Simulation summary

## CdIn2S4 (space group Fd-3m), at 600 K
r2SCAN results
lattice thermal conductivity (k_L): 2.8 W/m-K
isotopically pure κ_ph: 2.8 W/m-K
lattice thermal conductivity at a grain size of 100 nm: 1.6 W/m-K
phonon thermal diffusivity: 1.6 mm²/s
volumetric specific heat at constant volume: 1.75 MJ/(m³ K)
heat-capacity-weighted anharmonic linewidth-to-frequency ratio in percent: 5.3

## Ba2Fe2Ti4O13 (space group C2/m), at 300 K
r2SCAN+U results
lattice thermal conductivity (k_L): 3.9 W/m-K
isotopically pure κ_ph: 3.9 W/m-K
lattice thermal conductivity at a grain size of 100 nm: 2.9 W/m-K
phonon thermal diffusivity: 1.5 mm²/s
volumetric specific heat at constant volume: 2.50 MJ/(m³ K)
heat-capacity-weighted anharmonic linewidth-to-frequency ratio in percent: 2.9

## MgZnGe2O6 (space group C2/c), at 600 K
r2SCAN results
lattice thermal conductivity along the a axis: 2.7 W/m-K
lattice thermal conductivity κ_l in the b direction: 2.4 W/m-K
κ_L,c: 3.4 W/m-K

## LaPtAlO6 (space group P312), at 600 K
r2SCAN results
lattice thermal conductivity along the a axis: 2.1 W/m-K
lattice thermal conductivity κ_l in the b direction: 2.1 W/m-K
κ_L,c: 1.9 W/m-K

## DyFeO3 (space group Pnma), at 300 K
r2SCAN+U results
lattice thermal conductivity along the a axis: 5.5 W/m-K
lattice thermal conductivity κ_l in the b direction: 5.3 W/m-K
κ_L,c: 5.9 W/m-K

## Ca2(BO3)Cl (space group P21/c), at 600 K
r2SCAN results
lattice thermal conductivity along the a axis: 2.1 W/m-K
lattice thermal conductivity κ_l in the b direction: 2.2 W/m-K
κ_L,c: 1.8 W/m-K

## BaLa2In2O7 (space group P42/mnm), at 300 K
r2SCAN results
lattice thermal conductivity (k_L): 2.3 W/m-K
isotopically pure κ_ph: 2.3 W/m-K
lattice thermal conductivity at a grain size of 100 nm: 1.9 W/m-K
phonon thermal diffusivity: 0.99 mm²/s
volumetric specific heat at constant volume: 2.31 MJ/(m³ K)
heat-capacity-weighted anharmonic linewidth-to-frequency ratio in percent: 4.4

## Sr4SbNTe (space group Cmcm), at 300 K
r2SCAN+rVV10 results
lattice thermal conductivity along the a axis: 2.4 W/m-K
lattice thermal conductivity κ_l in the b direction: 1.3 W/m-K
κ_L,c: 2.4 W/m-K

## β-HfNCl, at 600 K
r2SCAN+rVV10 results
lattice thermal conductivity along the a axis: 8.5 W/m-K
lattice thermal conductivity κ_l in the b direction: 8.5 W/m-K
κ_L,c: 0.78 W/m-K

## Ba2YInTe5 (space group Cmc21), at 300 K
r2SCAN+rVV10 results
lattice thermal conductivity (k_L): 1.3 W/m-K
isotopically pure κ_ph: 1.3 W/m-K
lattice thermal conductivity at a grain size of 100 nm: 0.97 W/m-K
phonon thermal diffusivity: 1.1 mm²/s
volumetric specific heat at constant volume: 1.12 MJ/(m³ K)
heat-capacity-weighted anharmonic linewidth-to-frequency ratio in percent: 1.7

## YPS4 (space group P-1), at 300 K
r2SCAN+rVV10 results
lattice thermal conductivity along the a axis: 3.4 W/m-K
lattice thermal conductivity κ_l in the b direction: 2.6 W/m-K
κ_L,c: 0.88 W/m-K

## Cs2Cu2TiSe4 (space group P42/mcm), at 300 K
r2SCAN+rVV10 results
lattice thermal conductivity along the a axis: 2.1 W/m-K
lattice thermal conductivity κ_l in the b direction: 2.1 W/m-K
κ_L,c: 1.4 W/m-K